formula & symmetry & system & functional & remark & result \\
\hline
P1 Pd8 Sc2 & Immm & - & r²SCAN & - & per-atom electron population of the occupied Sc(3d) states 1.7; Sc 3d-band center vs. EF (occupied states) -2.65 eV; per-atom electron population of the occupied Pd(4d) states 9.3; Pd 4d-band center vs. EF (occupied states) -3.07 eV; per-atom electron population of the occupied P(3p) states 3.5; P 3p-band center vs. EF (occupied states) -5.02 eV \\
Ge2 S1 Sb2 Te4 & P-3m1 & - & HSE06+D3 & - & calculated smallest direct band-gap energy Eg,dir 0.23 eV; calculated energy gap including spin-orbit interaction 0.08 eV; density ρ 6.46 g/cm3; E_compound − E_competing phases 50 meV per atom \\
amorphous B43C26H22N9 at 2.333 g/cm³ & - & - & r²SCAN with HSE06's shift & a learned potential made the glass; this method failed a lab check: refractive index & refractive index at 633 nm 2.830 \\
In1 Nb2 Ta2 & C2/m & - & r²SCAN & - & lightness (L*) 80; CIE a* 0.00; color parameter b* 3; C* (CIELAB color) 3 \\
Ba1 Bi1 O5 V1 & P-1 & - & r²SCAN & - & band-gap shift per unit pressure -14.7 meV/GPa; calculated ∂Eg/∂(ln V) 0.43 eV; calculated direct band gap deformation potential ∂Eg,dir/∂ln V 1.36 eV; bulk modulus B 29.5 GPa \\
Mo1 S4 Ti1 & R3m & using the ZrMoS4 cell parameters & r²SCAN+D3(BJ) & - & mean distance to the closest neighbouring atom 2.449 Å; mean distance d_avg of the 6 nearest atoms from the Ti site 2.447 Å \\
Cd1 Mg2 O4 Zn1 & I-42m & +0.8% (001) biaxial strain & r²SCAN & - & strain along the (001) plane normal -1.324 % \\
Co14RhIr & P4/mmm & - & r²SCAN with spin–orbit coupling & - & net spin magnetization 1.83 T \\
Cd1 Te1 & - & Ag substitutional on Cd, at the allowed chemical potentials that minimize its formation energy & r²SCAN+rVV10 with HSE06 band edges & - & defect formation energy ΔHD,q (q = 0, EF = EV) 0.89 eV; defect formation energy ΔHD,q (q = -1, EF = EV) 1.07 eV \\
monolayer GaS stacked on monolayer BiBrTe & - & - & r²SCAN+rVV10 & - & areal binding energy 11.8 meV Å⁻²; interfacial distance 3.65 Å \\
Gd1 Sb1 Te1 & P4/nmm & - & r²SCAN+rVV10 & - & calculated energy gap including spin-orbit interaction 0.00 eV \\
Au1 Ba1 F1 S1 & Cmme & Sr substitutional on Au, at the allowed chemical potentials that minimize its formation energy & r²SCAN with HSE06 band edges & further charges may be stable & formation energy with the Fermi level at midgap 2.45 eV \\